First-principles data

r²SCAN+rVV10 predicts that Tl₂CdBr₃Cl (Immm) has a cell volume V of 453.0 Å³ and a number of atoms in the cell of 14. DFT (LDA) predicts that MgLaAgSi₂ (F222) has a cell volume V of 386.4 Å³, a number of atoms in the cell of 20 and a volume per atom of 19.32 Å³. DFT-PBEsol gives La₄BiAs₂Te (P-1) a unit cell volume (16 atoms) of 498.6 Å³. DFT-PBE predicts that SnGeSiO₆ (P2) has a unit cell volume (Z = 1) of 158.9 Å³. DFT (r2SCAN) predicts that LiLaB₂O₅ (C222₁) has a unit cell volume (36 atoms) of 398.9 Å³. MACE-MPA-0 (machine-learned potential) predicts that high-temperature clinoenstatite (MgSiO3) (C2/c) has a volume of the conventional unit cell (Z = 8) of 421.0 Å³ and a volume per atom of 10.52 Å³. SevenNet-l3i5 (machine-learned potential) predicts that K₂Cd₂SSe₂ (C2/m) has a unit-cell volume (Z = 2) of 439.7 Å³. LAK predicts that chalcopyrite lithium indium telluride (I-42d) has a volume of the unit cell of 561.1 Å³ and a number of formula units Z of 4. r²SCAN+D3(BJ) gives Mg2TiSiO6 (R3) a conventional cell volume (hexagonal axes) of 280.8 Å³, a number of formula units Z of 3 and a volume per atom of 9.358 Å³. DFT (LDA) predicts that CdSn2ZnO4 (P4mm) has a unit cell volume of 242.3 Å³ and a number of formula units Z of 2. DFT-PBE predicts that PbFe12O19 (P63/mmc) has a cell volume V of 688.0 Å³ and a number of formula units Z of 2. DFT-PBEsol predicts that Pt₄SiGe₃ (Pm) has a cell volume V (8 atoms) of 126.9 Å³.